Calculated properties

At the SevenNet-l3i5 (machine-learned potential) level, Pb2HgS2Cl2 in C2/m shows an energy of formation of -0.68 eV/atom.

At the r²SCANh level, Hg3Tl2S4 in C2/c, monoclinic shows an energy of formation of -0.33 eV/atom.